We ran DFT (r2SCAN) on Zr3Au2Al in Fd-3m and found that its r2SCAN plasma frequency is 1.86 eV, its electrical resistivity of a square nanowire 8 nm wide at 300 K (r2SCAN) is 238.9 μΩ-cm, its phonon-limited resistivity at 77 K from the Ziman formula (r2SCAN) is 39.83 μΩ-cm, its Drude scattering time τ at 300 K is 7.01 fs, its r2SCAN relative temperature coefficient of the electron-phonon resistivity, d(ln ρ)/dT, at 300 K is 0.348 % per K and its maximum-to-minimum directional resistivity ratio from the r²SCAN functional is 1.00. When Zr2AlSi in Amm2 is calculated with DFT (r2SCAN), the r2SCAN plasma frequency is 3.79 eV, the electrical resistivity of a square nanowire 8 nm wide at 300 K (r2SCAN) is 25.2 μΩ-cm, the phonon-limited resistivity at 77 K from the Ziman formula (r2SCAN) is 2.64 μΩ-cm, the electron transport lifetime τ_tr at 300 K (Drude model, r2SCAN) is 16.0 fs, the temperature coefficient of resistivity (TCR) due to electron-phonon scattering at 300 K is 0.384 % per K and the maximum-to-minimum directional resistivity ratio from the r²SCAN functional is 2.25. We ran DFT (r2SCAN) on Hf2TiC3 in P-3m1 and found that its r2SCAN plasma frequency is 3.72 eV, its electrical resistivity of a square nanowire 8 nm wide at 300 K (r2SCAN) is 45.3 μΩ-cm, its phonon-limited resistivity at 77 K from the Ziman formula (r2SCAN) is 0.87 μΩ-cm, its electron transport lifetime τ_tr at 300 K (Drude model, r2SCAN) is 25.2 fs, its r2SCAN relative temperature coefficient of the electron-phonon resistivity, d(ln ρ)/dT, at 300 K is 0.511 % per K and its maximum-to-minimum directional resistivity ratio from the r²SCAN functional is 1.07.